First-principles data

As measured, Mn3ZnN (Pm-3m) has an ordered moment of 0.617 μB (cubic, for Mn, 4.2 K, Mn I site). When antiperovskite Mn3ZnN is calculated with DFT-r2SCAN, the largest atomic magnetic moment is 3.02 μB, the magnetic polarization J is 0.00 T, the modulus of the electron spin polarization P(EF) is 0.00 % and the energetic preference for ferromagnetism over the lowest-lying alternative ordering is -23 meV per magnetic atom.
When GeO in P212121 is calculated with DFT-r2SCAN, the calculated direct gap Eg^dir is 1.23 eV.